With r2SCAN+rVV10, we obtain for amorphous Hf–Al–O (20.5 at.% Hf, 15.4 at.% Al and 64.1 at.% O) (remark: a learned potential made the glass) a mass per unit volume of 7.38 g/cc.